Computed values

Zr7Sn (space group I4/mmm, no. 139) by DFT (LDA) -> cell volume V 342.2 Å³, number of atoms in the cell 16
TiGeO4 (space group I-4, no. 82) by SevenNet-l3i5 (machine-learned potential) -> cell volume V (12 atoms) 261.2 Å³, volume per atom 21.77 Å³
Rb2CrNpS4 (space group P2/m, no. 10) by r²SCAN+rVV10 -> cell volume V 200.0 Å³, number of formula units Z 1
Nd2CuAgPb2 (space group P3m1) by DFT (PBEsol) -> cell volume V 145.9 Å³, number of atoms in the cell 6, volume per atom 24.32 Å³
Lu5Ir2 (space group C2/c) by PET-MAD-S 1.6 (machine-learned potential) -> cell volume V (Z = 4) 670.7 Å³
MgNbAl4 (space group F-43m, no. 216) by DFT (r2SCAN) -> cell volume V 398.5 Å³, number of atoms in the cell 24, volume per atom 16.60 Å³
Gd2CBr (space group P63/mmc) by r²SCAN+rVV10 -> cell volume V (Z = 2) 169.7 Å³, volume per atom 21.21 Å³
CaCu2O3 (space group Cmmm, no. 65) by hybrid DFT (HSE06) -> cell volume V (Z = 2) 143.9 Å³
Nb8Fe (space group I4/mmm, no. 139) by GFN1-xTB (tight binding) -> cell volume V 325.6 Å³, number of formula units Z 2
CaGa2MoO6 (space group C2/c, no. 15) by r²SCAN+U -> cell volume V 494.4 Å³, number of atoms in the cell 40, volume per atom 12.36 Å³
MgO (space group F-43m) by DFT (r2SCAN) -> cell volume V 94.69 Å³, number of atoms in the cell 8
beta-Ga2O3 by DFT (LDA) -> cell volume V (Z = 4) 205.2 Å³
KLuO2 (space group P6_3/mmc, no. 194) by DFT (r2SCAN) -> cell volume V (8 atoms) 121.6 Å³
Sn3Ge4Si3 (space group Cm, no. 8) by DFT (PBEsol) -> cell volume V 506.9 Å³, number of formula units Z 2, volume per atom 25.34 Å³
rhombohedral Bi2Te3 (space group R-3m, no. 166) by r²SCAN+D4 -> cell volume V (hexagonal axes, Z = 3) 531.6 Å³
CdZnTe2 (space group P-4m2, no. 115) by MS2 -> cell volume V 123.6 Å³, number of formula units Z 1
Ca3Ta2O8 (space group R-3m) by SevenNet-0 (machine-learned potential) -> cell volume V (hexagonal axes, 39 atoms) 587.7 Å³
δ-MoN (space group P6_3mc, no. 186) by vdW-DF3-opt2 -> cell volume V (Z = 8) 159.8 Å³, volume per atom 9.990 Å³
Sr2RhSn8 (space group P4/mmm, no. 123) by DFT (r2SCAN) -> cell volume V (Z = 1) 289.1 Å³, volume per atom 26.28 Å³
Li4Ca3Si2N6 (space group P-1, no. 2) by DFT (PBEsol) -> cell volume V (Z = 1) 164.4 Å³, volume per atom 10.96 Å³
LiTlMoO4 (space group P6_3, no. 173) by DFT (r2SCAN) -> cell volume V (14 atoms) 250.6 Å³
Co3RhSi8 (space group P422, no. 89) by vdW-DF3-opt1 -> cell volume V 150.7 Å³, number of formula units Z 1
UNi2Al3 (space group P6/mmm, no. 191) by DFT (r2SCAN) -> cell volume V 93.96 Å³, number of formula units Z 1
LaScNi2Al4 (space group Amm2, no. 38) by DFT (PBEsol) -> cell volume V (Z = 2) 275.7 Å³, volume per atom 17.23 Å³
InAs by DFT (PBEsol) -> cell volume V (Z = 4) 226.0 Å³
bcc V by HSE06+D3 -> cell volume V (2 atoms) 24.98 Å³, volume per atom 12.49 Å³
K2Zn2ScInCl12 (space group C2, no. 5) by hybrid DFT (HSE06) -> cell volume V (36 atoms) 1021 Å³
CuO2 (space group Pnnm, no. 58) by r²SCAN+rVV10 -> cell volume V (6 atoms) 54.84 Å³
Sr3MnAsF5 (space group R3m, no. 160) by DFT (r2SCAN) -> cell volume V (hexagonal axes, Z = 3) 546.6 Å³, volume per atom 18.22 Å³
Na2AlBSe4 (space group I-4, no. 82) by PBE0 -> cell volume V 366.7 Å³, number of atoms in the cell 16, volume per atom 22.92 Å³
Ba2CuAg (space group R3m, no. 160) by r²SCAN+rVV10 -> cell volume V (hexagonal axes) 454.7 Å³, number of atoms in the cell 12, volume per atom 37.89 Å³
YPd2Al (space group P6_3/mmc, no. 194) by PET-OMAD-S (machine-learned potential) -> cell volume V 146.0 Å³, number of atoms in the cell 8